Computed values

HSE06 predicts that a neutral Ag monovacancy (site 5 of 7) in ZnAg14Au (No. 38) (32-atom cell, from the pure elements) (remark: doubtful: it includes the strain energy of another functional's geometry) has a formation energy of 0.72 eV.
r²SCAN+SOC gives a neutral Sb vacancy in Sc4GaC2Sb (P-6m2) (32-atom cell, from the pure elements) (remark: doubtful: it includes the strain energy of another functional's geometry) a formation energy of 1.35 eV.